Calculated properties

## trigonal tellurium (P3_121)
RPBE+D3 results
volume of the conventional unit cell: 101.8 Å³
number of atoms in the cell: 3

## YHfP2 (R-3m)
PET-MAD-S 1.6 (machine-learned potential) results
volume of the conventional unit cell (hexagonal axes, 12 atoms): 240.8 Å³

## AgHf2 (I4/mmm)
DFT (PBEsol) results
remark: doubtful
volume of the conventional unit cell: 119.7 Å³
number of atoms in the cell: 6

## Ge2Si3Sn (Cm)
DFT (PBEsol) results
volume of the conventional unit cell: 275.6 Å³
number of atoms in the cell: 12
volume per atom: 22.97 Å³

## stannite Cu2ZnGeS4 (I-42m)
CHGNet 0.3.0 (machine-learned potential) results
volume of the conventional unit cell (16 atoms): 304.8 Å³

## Ag2AlMn2S6 (C2/m)
PET-OMat-S (machine-learned potential) results
volume of the conventional unit cell (Z = 2): 445.3 Å³

## CuGaSe2 (CGSe) (P3m1)
HSE06 hybrid DFT results
volume of the conventional unit cell: 89.68 Å³
number of formula units Z: 1
volume per atom: 22.42 Å³

## rutile TiO2 (P42/mnm)
r2SCAN+D3(BJ) results
volume of the conventional unit cell: 61.92 Å³
number of atoms in the cell: 6
volume per atom: 10.32 Å³

## O4SiSn (I4_1md)
MACE-MPA-0+D3(BJ) (machine-learned potential) results
volume of the conventional unit cell: 243.2 Å³
number of formula units Z: 4

## PTa3 (I-42m)
r2SCAN+rVV10 results
volume of the conventional unit cell: 516.8 Å³
number of atoms in the cell: 32

## Ga2Si4W3 (I4/mmm)
r2SCAN+rVV10 results
volume of the conventional unit cell: 250.9 Å³
number of atoms in the cell: 18

## rock-salt ZrN (Fm-3m)
r2SCAN+rVV10 results
volume of the conventional unit cell: 95.92 Å³
number of atoms in the cell: 8
volume per atom: 11.99 Å³